DFT results

| compound | symmetry | case | method | frequency of the lowest Γ-point optical mode (negative values denote imaginary frequencies) [1/cm] |
|---|---|---|---|---|
| MgNb2Ni3 | P4/mmm | +1.6% biaxial strain in the (001) plane | r2SCAN | 95.60 |